DFT results

Ti3W [Immm] by DFT-r2SCAN -> unit-cell volume (Z = 2) 133.8 Å³
Cs2V2TeSSe4 [P1] by MACE-MPA-0 (machine-learned potential) -> unit-cell volume (10 atoms) 338.0 Å³
Cs2AgBiBr6 [Fm-3m] by HSEsol -> unit-cell volume 1406 Å³, number of formula units Z 4
Cr2SeS2 [C2/m] by r2SCAN+rVV10 -> unit-cell volume (20 atoms) 366.2 Å³
Pd<sub>2</sub>Se<sub>3</sub> [R-3m] by r2SCAN+rVV10 -> unit-cell volume (hexagonal axes, 30 atoms) 588.7 Å³
CsCaIrH<sub>6</sub> [F-43m] by rev-vdW-DF2 -> unit-cell volume (36 atoms) 520.5 Å³
PbBr<sub>2</sub>Cl<sub>2</sub> [C2/m] by r2SCAN+rVV10 -> unit-cell volume (20 atoms) 607.4 Å³
scheelite-type barium tungstate [I4<sub>1</sub>/a] by DFT-r2SCAN -> unit-cell volume 404.6 Å³, number of atoms in the cell 24
K<sub>2</sub>SrP<sub>6</sub> [R-3m] by LAK -> unit-cell volume (hexagonal axes) 739.5 Å³, number of atoms in the cell 27
Li2AuGe [F-43m] by PET-OMAD-S (machine-learned potential) -> unit-cell volume (16 atoms) 231.5 Å³, volume per atom 14.47 Å³
RhGeS [P2<sub>1</sub>/c] by DFT-PBEsol -> unit-cell volume 193.4 Å³, number of formula units Z 4, volume per atom 16.12 Å³
Fe<sub>3</sub>Co<sub>4</sub>Si [P4/mmm] by DFT-r2SCAN -> unit-cell volume (Z = 1) 89.84 Å³
CsCl-type AuLi [Pm-3m] by BLYP -> unit-cell volume 33.07 Å³, number of formula units Z 1, volume per atom 16.54 Å³
InAlTe3 [Cc] by HSEsol -> unit-cell volume 665.2 Å³, number of formula units Z 4
MgAuInS<sub>3</sub> [R3m] by HSEsol -> unit-cell volume (hexagonal axes, 18 atoms) 414.9 Å³, volume per atom 23.05 Å³
vacancy-ordered double perovskite cesium tellurium iodide by HSEsol -> unit-cell volume 1576 Å³, number of atoms in the cell 36
TiPt4Cu [F-43m] by EAM (force field) -> unit-cell volume (24 atoms) 372.2 Å³
AuIn3As2Te2 [P-4m2] by BEEF-vdW -> unit-cell volume 262.8 Å³, number of atoms in the cell 8
LuSc<sub>3</sub>In<sub>4</sub> [I4/mmm] by r2SCAN+SOC -> unit-cell volume (Z = 2) 365.3 Å³, volume per atom 22.83 Å³
KSnAs [R3m] by DFT-PBEsol -> unit-cell volume (hexagonal axes, Z = 3) 278.7 Å³
Ti6NbMo2Ni3 [Cmmm] by r2SCAN+rVV10 -> unit-cell volume (Z = 2) 352.5 Å³
SrZnSbH [P3m1] by MACE-MPA-0 (machine-learned potential) -> unit-cell volume 85.08 Å³, number of atoms in the cell 4
ScZr<sub>4</sub>Cu [P4/mmm] by DFT-r2SCAN -> unit-cell volume (Z = 1) 128.9 Å³
Tb<sub>2</sub>FeGa<sub>8</sub> [P4/mmm] by DFT-PBE -> unit-cell volume (Z = 1) 202.6 Å³